| formula | symmetry | system | method | result |
|---|---|---|---|---|
| cubic Ba2CoMoO6 | Fm-3m | (100) surface plane, terminated by half a plane of Ba over O, from the bulk band edges | r²SCAN+U | surface electron affinity 1.22 eV |
| monoclinic HfO2 | P21/c | Sc on Hf's site next to Sr on Hf's site | r2SCAN meta-GGA | metastable transition level above valence band (-2/-3) 0.97 eV |